{"formula": "KMgPO4·H2O", "sg": "Pc", "xc": "r2SCAN+rVV10", "net spin moment [μB/atom]": 0.00}
{"formula": "tetragonal La2 Mg2 Pd1", "sg": "I4/mmm", "case": "+3% biaxial strain in the (001) plane", "xc": "vdW-DF-C09", "lowest optical phonon frequency at Γ (imaginary shown as negative) [cm-1]": 55.76}
{"formula": "tetragonal Cl1 Po1 Sm1", "sg": "P4/nmm", "xc": "r2SCAN+rVV10", "energy spacing of the two uppermost valence bands [eV]": 0.00}
{"formula": "tetragonal N1 Sc5 Se4", "sg": "I4/m", "xc": "r2SCAN meta-GGA", "elastic tensor component C16 [GPa]": 2.3}
{"formula": "orthorhombic O7 Sn4 Zn3", "sg": "Cmc21", "xc": "HSE06 hybrid DFT", "net spin moment [μB/atom]": 0.00}
{"formula": "SrPd2Zn4", "sg": "P42/mnm", "xc": "r2SCAN meta-GGA", "4d-projected local density of states at the Fermi level per eV per strontium atom": 0.37, "4d-projected local density of states at the Fermi level per eV per palladium atom": 0.14, "3d-projected local density of states at the Fermi level per eV per zinc atom": 0.006}
{"formula": "Mg3TiO2(BO3)2", "sg": "Pmc21", "xc": "r2SCAN meta-GGA", "bulk modulus divided by modulus of rigidity": 2.03, "longitudinal sound velocity vL [km s⁻¹]": 8.56, "shear wave velocity [km s⁻¹]": 4.67, "average sound velocity [km s⁻¹]": 5.21, "θ_Debye [K]": 729, "minimum lattice contribution to the thermal conductivity [W m-1 K-1]": 2.2}
{"formula": "monoclinic As2 Cs1 O7 V1", "sg": "C2", "case": "+1.5% biaxial strain in the (010) plane", "xc": "DFT (PBEsol)", "volume [A^3/atom]": 19.2}
{"formula": "tetragonal Au1 Pd4 Pt1", "sg": "P4/mmm", "xc": "r2SCAN + SOC", "MAE/V [MJ/m³]": 3.88, "magnetocrystalline anisotropy field μ₀H_A [T]": 47, "magnetic hardness parameter √(K/(μ₀M_s²))": 10.72, "spin magnetization μ₀M [T]": 0.21}
{"formula": "rhombohedral Cr3 Cu2 Mn1 Se8", "sg": "R-3m", "xc": "r2SCAN meta-GGA", "remark": "metallic, and in good metals electrons carry most of the heat", "bulk modulus divided by modulus of rigidity": 2.58, "longitudinal sound velocity vL [km s⁻¹]": 4.54, "shear wave velocity [km s⁻¹]": 2.30, "average sound velocity [km s⁻¹]": 2.58, "θ_Debye [K]": 282, "minimum lattice contribution to the thermal conductivity [W m-1 K-1]": 0.69}
{"formula": "TlMgCl3", "sg": "Pnma", "xc": "r2SCAN+rVV10", "volume [A^3/atom]": 24.2}
{"formula": "orthorhombic Co1 Ir1 O8 Sc2", "sg": "Cmmm", "case": "at 300 K", "xc": "r2SCAN+U", "phonon thermal conductivity along the a axis [W m-1 K-1]": 10, "κ_lat (b axis) [W m-1 K-1]": 8.5, "lattice thermal conductivity along [001] [W m-1 K-1]": 9.1}
{"formula": "trigonal Ga3 N6 Sc2 Y1", "sg": "P-3m1", "xc": "r2SCAN+rVV10", "harmonic mean of the directional hole effective masses [mₑ]": 0.555}
{"formula": "orthorhombic Ca2 Si4 Y1 Zn4", "sg": "Immm", "xc": "r2SCAN meta-GGA", "EFG Vzz (Ca) [×10²¹ V/m²]": 0.68, "ηQ(Ca)": 0.87, "magnitude of the Ca quadrupole coupling constant [MHz]": 0.676, "Ca NQR frequency ν_NQR (highest line) [MHz]": 0.133, "EFG Vzz (Y) [×10²¹ V/m²]": -1.86, "ηQ(Y)": 0.46}
{"formula": "triclinic tetratitanium heptaoxide", "sg": "P1", "xc": "r2SCAN+U", "TCW [K]": 30, "experiment": "Ti4O7 (P-1): Curie-Weiss temperature -28.84 K (single crystal, Curie-Weiss fit with temperature-independent term, above the transition up to 500 K, magnetic susceptibility)"}
{"formula": "hexagonal Ag1 Sn1 Ti1", "sg": "P63/mmc", "xc": "r2SCAN meta-GGA", "reflectance at 450 nm [%]": 46, "reflectance at 550 nm [%]": 46, "reflectance at 633 nm [%]": 48, "reflectance at 650 nm [%]": 48}
{"formula": "orthorhombic Ni1 Pd1 Rh1 Zr1", "sg": "Pmmm", "xc": "r2SCAN + SOC", "spin magnetization μ₀M [T]": 0.11}
{"formula": "tetragonal Ge2 Ni1 Pd2 Ru1", "sg": "P-4m2", "case": "+1% uniaxial strain along [001]", "xc": "HSE06 hybrid DFT", "theoretical bandgap [eV]": 0.00}
{"formula": "YHfN2", "sg": "R-3m", "xc": "r2SCAN meta-GGA", "mean Bader charge on yttrium atoms [e]": 1.78, "mean Bader charge on hafnium atoms [e]": 2.19, "mean Bader charge on nitrogen atoms [e]": -1.99}
{"formula": "cubic diamond (carbon)", "case": "Gd at a substitutional site", "xc": "r2SCAN with HSE06 band edges", "ZPL of the conduction-band-to-defect transition (initial charge state 0) [eV]": 2.82, "average vibrational quantum for electron capture by a centre of charge 0 [meV]": 67, "PL FWHM (300 K, electron capture, initial charge 0) [eV]": 0.39}
{"formula": "tetragonal Mo1 Zn4 Zr5", "sg": "P4/mmm", "xc": "r2SCAN meta-GGA", "N(EF) [per eV per atom]": 0.54}
{"formula": "KYS2", "sg": "R-3m", "case": "+2% biaxial strain in the (11-20) plane", "xc": "HSE06 hybrid DFT", "lowest optical phonon frequency at Γ (imaginary shown as negative) [cm-1]": 89.79}
{"formula": "monoclinic Ca2 Mn2 N3", "sg": "C2/m", "xc": "r2SCAN meta-GGA", "volume [A^3/atom]": 13.3}
{"formula": "2D heterostructure BiOCl/ZrNI", "xc": "r2SCAN+rVV10 with HSE06 band edges", "conduction band step from the bottom layer to the top layer [eV]": -0.497}
{"formula": "tetragonal Ge1 Sc3", "sg": "P42/n", "xc": "r2SCAN meta-GGA", "formation energy per atom [eV atom⁻¹]": -0.57}
{"formula": "(C6H10O4N2)Cl2", "sg": "P-1", "xc": "r2SCAN+rVV10", "EFG Vzz (N) [×10²¹ V/m²]": 2.54, "ηQ(N)": 0.10, "magnitude of the N quadrupole coupling constant [MHz]": 1.26, "N NQR frequency ν_NQR (highest line) [MHz]": 0.974, "EFG Vzz (Cl) [×10²¹ V/m²]": 2.27, "ηQ(Cl)": 0.76}
{"formula": "RbSrCl3", "sg": "Pm-3m", "xc": "r2SCAN+rVV10", "EFG Vzz (Rb) [×10²¹ V/m²]": 0.00, "EFG Vzz (Sr) [×10²¹ V/m²]": 0.00, "EFG Vzz (Cl) [×10²¹ V/m²]": 0.71, "ηQ(Cl)": 0.00, "magnitude of the Cl quadrupole coupling constant [MHz]": 1.41, "Cl NQR frequency ν_NQR (highest line) [MHz]": 0.703}
{"formula": "orthorhombic Au4 Cu1 Ti1", "sg": "Pmmm", "xc": "r2SCAN meta-GGA", "elastic tensor component C11 [GPa]": 171, "elastic tensor component C12 [GPa]": 142, "elastic tensor component C13 [GPa]": 133, "elastic tensor component C22 [GPa]": 170, "elastic tensor component C23 [GPa]": 150, "elastic tensor component C33 [GPa]": 186}
{"formula": "Ta2BN", "sg": "Cmcm", "xc": "Eliashberg theory (on r2SCAN's linear response, with PBEsol's spin-orbit correction)", "r2SCAN electronic specific heat coefficient γ, including any spin-orbit correction [mJ/(mol K²)]": 3.86, "superconducting transition temperature from anisotropic Eliashberg theory in r2SCAN, including any correction for spin-orbit coupling [K]": 7.6, "λep": 0.57, "superconducting transition temperature from isotropic Eliashberg theory [K]": 2.6, "spread of the SC gap Δ(k) over the FS (r2SCAN, incl. any SOC correction) [%]": 176, "defect-free London length λL calculated with r2SCAN, including the spin-orbit correction if any [nm]": 52}
{"formula": "triclinic Nb1 Re1 S4", "sg": "P-1", "case": "two-dimensional crystal, 1 layer", "xc": "HSE06+D3(BJ)", "remark": "doubtful: this k-mesh is coarse for a metal", "CBM depth below vacuum [eV]": 5.70}
{"formula": "Sm2Cu2In", "sg": "Cmmm", "xc": "MACE-MPA-0 (machine-learned potential)", "volume [A^3/atom]": 22.7}
{"formula": "tetragonal Ba1 Sn2 Zn2", "sg": "P4/nmm", "xc": "r2SCAN meta-GGA", "interband ε2 averaged over 800–2500 nm": 16}